Calculated properties

| compound | symmetry | theory | predicted Ce³⁺ 5d level position below the host CBM [eV] |
|---|---|---|---|
| SrCa$_{3}$Lu$_{8}$O$_{16}$ | No. 115 | r2SCAN+U, at the ground state's structure | 0.04 |
| monticellite (CaMgSiO$_{4}$) | No. 62 | PBEsol, at the ground state's structure | 0.62 |